DFT results

1. (010) MnSnSb₂O₈ surface [Cmmm, no. 65], film thickness 6.8 Å: HSE06 (remark: not the ground state) largest single-site spin moment (m_max) 4.357 μ_B
2. KScMnCl6 [P312]: LDA largest single-site spin moment (m_max) 4.294 μ_B
3. MnS2 [P63mc], spins parallel: MS-PBEl largest single-site spin moment (m_max) 2.971 μ_B [lab value: MnS2 (pyrite, Pa-3): ordered moment = 5 μB (for Mn)]
4. ZrV2O6 [Cm], spins parallel: HSE06 largest single-site spin moment (m_max) 1.002 μ_B
5. rutile molybdenum(IV) oxide: PBEsol (remark: doubtful) largest single-site spin moment (m_max) 1.194 μ_B
6. MgAg₂MnO₄ [P2/m, no. 10], -1.5% isotropic strain within the (001) plane: r²SCAN largest single-site spin moment (m_max) 2.653 μ_B, elastic strain energy 4.651 meV/atom, ⟨σ∥⟩ (tension positive) -4.346 GPa
7. caesium hexafluoroosmate(V) (CsOsF₆) [R3̄, no. 148], -3% uniaxial strain parallel to [11̄00]: LDA largest single-site spin moment (m_max) 1.907 μ_B, elastic strain energy 2.719 meV/atom, tension-positive uniaxial stress -2.046 GPa
8. MnSbS2Br [C2/m], -1% biaxial strain in the (001) plane: r2SCAN+rVV10 largest single-site spin moment (m_max) 4.478 μ_B
9. La₂Mn₂O₃Te₂ [I4/mmm, no. 139], -0.8% isotropic strain within the (100) plane: TPSS largest single-site spin moment (m_max) 4.138 μ_B
10. CoP2O6 [P-31m]: r²SCAN (remark: not the ground state) largest single-site spin moment (m_max) 2.696 μ_B
11. AgCuF6 [R-3]: r²SCAN largest single-site spin moment (m_max) 1.066 μ_B
12. C₁₂H₃₆Cl₁₂O₆S₆Tc₃ [P1̄, no. 2]: HSE06 largest single-site spin moment (m_max) 2.322 μ_B
13. GdAgOSe [P4/nmm, no. 129], +4.5% isotropic strain within the (001) plane: PBEsol+SOC largest single-site spin moment (m_max) 6.726 μ_B, largest orbital moment magnitude on any atom 0.029 μ_B
14. Mn2GeCl6 [C2/m], spins 90° spiral: r2SCAN+rVV10 largest single-site spin moment (m_max) 4.437 μ_B, energy difference ΔE with respect to the FM-initialised solution -1.999 meV per Mn atom
15. V2Sn3S10 [C2/m], sheet, 2 layers: HSE03 (remark: doubtful: the cells may be in different spin or electronic states, so their differences needn't come from the stated change) largest single-site spin moment (m_max) 1.169 μ_B
16. C₁₀H₁₂Br₂CuN₄O₂ [P1̄, no. 2], under 2 GPa pressure: HSE06+D3(BJ) largest single-site spin moment (m_max) 0.639 μ_B
17. USiO4 [I41/amd]: r²SCAN largest single-site spin moment (m_max) 1.980 μ_B
18. copper(II) metasilicate (CuSiO₃) [Pmma, no. 51]: r²SCAN (remark: not the ground state) largest single-site spin moment (m_max) 0.722 μ_B
19. gadolinium oxytelluride (Gd₂O₂Te) [I4/mmm, no. 139], (101) face, film thickness 3.7 Å: HSE06 largest single-site spin moment (m_max) 6.852 μ_B
20. NaLiMnS₂ [Cm, no. 8]: B3PW91 largest single-site spin moment (m_max) 4.372 μ_B
21. KFeF₆ [R3̄, no. 148]: vdW-DF-cx largest single-site spin moment (m_max) 2.280 μ_B
22. Cs₂FeBrF₆ [I4/mmm, no. 139], magnetic moments reversed on every other (001) plane: HSE06 largest single-site spin moment (m_max) 4.318 μ_B
23. CsMnInCl6 [P312]: vdW-DF2 largest single-site spin moment (m_max) 4.424 μ_B
24. OsHCl₆ [C2/m, no. 12], under 2 GPa pressure: rVV10 largest single-site spin moment (m_max) 1.455 μ_B